Simulation summary

When the 155Gd nuclear gamma resonance (NGR) spectrum of SrGdCuSe₃ in Pnma is calculated with r²SCAN+rVV10, the isomer shift δ at the Gd site referred to a source embedded in SmPd₃ is 0.55 mm/s, the gadolinium nuclear quadrupole coupling e²Qq is -0.58 mm/s, the principal EFG component V_zz at the Gd site is -1.32 ×10²¹ V/m² and the EFG asymmetry parameter η at the Gd site is 0.46.